Calculations on monoclinic NaVH₃BP₂O₁₀ [C2/c] with r2SCAN+U yield a Vzz(P) of 2.90 ×10²¹ V/m² and a quadrupole asymmetry parameter for phosphorus of 0.31.
With r2SCAN, we obtain for orthorhombic CN [Pnnm] a Vzz(C) of -2.09 ×10²¹ V/m², a quadrupole asymmetry parameter for carbon of 0.53, a Vzz(N) of -14.2 ×10²¹ V/m², a quadrupole asymmetry parameter for nitrogen of 0.02, an abs(CQ) for N of 7.00 MHz and a frequency of the uppermost N NQR line of 5.28 MHz.
With r2SCAN+rVV10, we obtain for monoclinic La₆SiBi₂Te₃ [C2/m] a Vzz(Si) of 0.41 ×10²¹ V/m², a quadrupole asymmetry parameter for silicon of 0.19, a Vzz(Bi) of 4.25 ×10²¹ V/m², a quadrupole asymmetry parameter for bismuth of 0.16, an abs(CQ) for Bi of 43.4 MHz and a frequency of the uppermost Bi NQR line of 7.21 MHz.